DFT results

r2SCAN meta-GGA run on Ga12Si36C36PN11 [#8] finished: conventional cell volume (Z = 2) = 2049 Å³
r2SCAN meta-GGA run on CsCl-type TiPd finished: conventional cell volume (Z = 1) = 31.48 Å³
PBE0+SOC run on Mg2PbS3 [#164] finished: conventional cell volume = 122.3 Å³, number of formula units Z = 1
PET-MAD-S 1.6 (machine-learned potential) run on Zr3Ta6BC2 [#12] finished: conventional cell volume = 397.8 Å³, number of atoms in the cell = 24
r2SCAN meta-GGA run on Hf3NbN4 [#166] finished: conventional cell volume (hexagonal axes) = 273.1 Å³, number of formula units Z = 3
optB88-vdW run on Ba2SrWO6 [#225] finished: conventional cell volume = 650.6 Å³, number of atoms in the cell = 40
r2SCAN meta-GGA run on Ti4V2Co5Ir [#8] finished: conventional cell volume (Z = 2) = 317.8 Å³
DFT (PBEsol) run on CaTiF6 [Fm-3m] finished: conventional cell volume (Z = 4) = 558.0 Å³
r2SCAN meta-GGA run on zinc-blende GaSb [F-43m] finished: conventional cell volume = 230.8 Å³, number of atoms in the cell = 8
r²SCAN+SOC run on Ba2Rh2Zn [#166] finished: conventional cell volume (hexagonal axes) = 497.4 Å³, number of atoms in the cell = 15, volume per atom = 33.16 Å³
r2SCAN meta-GGA run on AlSbO2 [#12] finished: conventional cell volume (8 atoms) = 102.6 Å³
PET-OMat-S (machine-learned potential) run on PbGeSi4 [#8] finished: conventional cell volume (Z = 2) = 285.1 Å³, volume per atom = 23.76 Å³
MACE-MPA-0 (machine-learned potential) run on cubic perovskite CaHfO3 [Pm-3m] finished: conventional cell volume (5 atoms) = 69.06 Å³
vdW-DF-cx run on ScInGa2N4 [#82] finished: conventional cell volume = 209.4 Å³, number of formula units Z = 2
r2SCAN meta-GGA run on Nb2Mo2C3 [#12] finished: conventional cell volume (14 atoms) = 169.7 Å³
r²SCAN+rVV10 run on GaSb3Se6 [#36] finished: conventional cell volume (40 atoms) = 1156 Å³
Stillinger-Weber (force field) run on Cd2HgTe3 [#44] finished: conventional cell volume = 406.6 Å³, number of atoms in the cell = 12
DFT (PBE) run on molybdenum mononitride (MoN) [#139] finished: conventional cell volume = 96.84 Å³, number of atoms in the cell = 8
r2SCAN meta-GGA run on double perovskite strontium yttrium tantalate finished: conventional cell volume (Z = 2) = 281.8 Å³
DFT (PBE) run on ErNi2Ge2 [#139] finished: conventional cell volume = 160.6 Å³, number of formula units Z = 2
SevenNet-l3i5 (machine-learned potential) run on ZnPb2SnTe4 [#10] finished: conventional cell volume = 254.5 Å³, number of atoms in the cell = 8
DFT (PBEsol) run on Rh4CuAl3 [#47] finished: conventional cell volume (Z = 1) = 103.7 Å³
r2SCAN meta-GGA run on PrZn [#221] finished: conventional cell volume (2 atoms) = 50.70 Å³, volume per atom = 25.35 Å³
r²SCAN+rVV10 run on Hg3Bi4Sb2 [#2] finished: conventional cell volume (Z = 2) = 552.1 Å³